DFT results

[DFT (r2SCAN)] SrCu₂O₃ (P2/m): unit cell volume = 79.55 Å³, number of formula units Z = 1
[DFT (r2SCAN)] Ti₆WO₁₂ (R3̄): conventional cell volume (hexagonal axes) = 587.2 Å³, number of atoms in the cell = 57
[r²SCAN+rVV10] Hf₃N₄ (Pnma): cell volume (Z = 4) = 318.9 Å³
[SevenNet-0 (machine-learned potential)] ZrSi₃O₈ (P2/m): volume of the conventional unit cell (Z = 1) = 110.5 Å³